Within r2SCAN+D3(BJ), a freestanding sheet of AgC2S2O6F6 (#2) (2-layer) is found to have an energy of cleavage of 0.11 J/m^2.
A freestanding sheet of CaOBr (#12) (2-layer) was studied in rVV10, where its energy of cleavage equals 0.25 J/m^2.
Within r2SCAN+D3(BJ), a freestanding sheet of NbFeSe2 (#14) (2-layer) is found to have an energy of cleavage of 0.45 J/m^2.
Within rVV10, a freestanding sheet of Mo2SSe2Te (#8) (1-layer slab) is found to have an energy of cleavage of 0.48 J/m^2.
A freestanding sheet of SbSeO (#5) (4-layer) was studied in MACE-MPA-0+D3(BJ) (machine-learned potential) (remark: doubtful), where its energy of cleavage equals 0.62 J/m^2.
Within r2SCAN+D3(BJ), a freestanding sheet of InSbO3 (#148) (3-layer) is found to have an energy of cleavage of 0.25 J/m^2.
Within r2SCAN+D3(BJ), a freestanding sheet of In2SeS (#186) (2-layer) is found to have an energy of cleavage of 0.27 J/m^2.
Within rev-vdW-DF2, a freestanding sheet of ZrSe5 (#63) (2-layer) is found to have an energy of cleavage of 0.25 J/m^2.